Calculated properties

With r²SCAN+rVV10, we obtain for rubidium silver gold sulfide (RbAgAu2S2) in C2/m, monoclinic a unit cell volume of 316.1 Å³ and a number of atoms in the cell of 12.
With HISS, we obtain for Li4IClBr2 in I-4, tetragonal a unit cell volume of 406.3 Å³, a number of formula units Z of 2 and a volume per atom of 25.39 Å³.
Calculations on L12 LuPt3 with PET-OMat-S (machine-learned potential) yield a unit cell volume (4 atoms) of 67.50 Å³.
With r²SCAN+rVV10, we obtain for tetragonal SrMoO4 a unit cell volume (24 atoms) of 344.9 Å³ and a volume per atom of 14.37 Å³.
Calculations on Ca3Ir2O6 in R-3c with MACE-MPA-0 (machine-learned potential) yield a unit cell volume (hexagonal axes, 66 atoms) of 841.9 Å³ and a volume per atom of 12.76 Å³.
With PBEsol, we obtain for Ga4NPAs2 in Amm2, orthorhombic a unit cell volume of 302.0 Å³, a number of atoms in the cell of 16 and a volume per atom of 18.87 Å³.
With r²SCAN, we obtain for Fe3NiAs4 in Pm a unit cell volume of 112.3 Å³, a number of formula units Z of 1 and a volume per atom of 14.04 Å³.
With PBEsol, we obtain for Y4Sb3Te in Pmmm a unit cell volume (8 atoms) of 228.0 Å³.
With SevenNet-0 (machine-learned potential), we obtain for palladium platinum germanide (PdPtGe2) in Pmn21, orthorhombic a unit cell volume (8 atoms) of 133.6 Å³.
With r²SCAN, we obtain for magnesium manganese tantalum nitride (Mg4MnTaN6) in Cm, monoclinic a unit cell volume of 299.0 Å³, a number of formula units Z of 2 and a volume per atom of 12.46 Å³.
With HSE12s, we obtain for Ag5AuSn2 in Amm2 a unit cell volume (16 atoms) of 314.0 Å³.
Calculations on AuPb4 intermetallic in Ccce, orthorhombic with PBEsol yield a unit cell volume (Z = 4) of 564.6 Å³ and a volume per atom of 28.23 Å³.
With r²SCAN, we obtain for RbNaAl2GeSi in P4/nmm a unit cell volume (12 atoms) of 290.2 Å³.
With PET-MAD-S 1.6 (machine-learned potential), we obtain for Sr2Pt4Ga3Al intermetallic in P-4m2, tetragonal a unit cell volume (10 atoms) of 199.2 Å³ and a volume per atom of 19.92 Å³.
With r²SCAN+rVV10, we obtain for aluminum antimonide (AlSb) a unit cell volume of 233.6 Å³ and a number of atoms in the cell of 8.
With r²SCAN, we obtain for MnGa4O8 in C2/m a unit cell volume of 281.8 Å³ and a number of atoms in the cell of 26.
Calculations on InGaPSb in R3m, rhombohedral with PBEsol yield a unit cell volume (hexagonal axes) of 648.3 Å³, a number of formula units Z of 6 and a volume per atom of 27.01 Å³.
With r²SCAN+U, we obtain for PbCuAsO4 in P-1 a unit cell volume (14 atoms) of 215.0 Å³ and a volume per atom of 15.36 Å³.
Calculations on NaSrIrH6 in P3m1 with PBEsol yield a unit cell volume (9 atoms) of 99.50 Å³.
Calculations on Ba24PoTe15O72 in P3m1 with r²SCAN yield a unit cell volume (112 atoms) of 1724 Å³.
Calculations on sodium iron oxide (Na2FeO3) in C2/m, monoclinic with r²SCAN+U yield a unit cell volume (24 atoms) of 258.5 Å³.
Calculations on Mn2Co4AlSn in R-3m with HSE06 (remark: doubtful) yield a unit cell volume (hexagonal axes) of 341.8 Å³, a number of atoms in the cell of 24 and a volume per atom of 14.24 Å³.
Calculations on strontium copper antimonide (SrCu2Sb2) in P4/nmm, tetragonal with r²SCAN+rVV10 yield a unit cell volume of 220.8 Å³ and a number of formula units Z of 2.
Calculations on Sr2NiTiO6 in Fm-3m with r²SCAN+U yield a unit cell volume (40 atoms) of 446.8 Å³.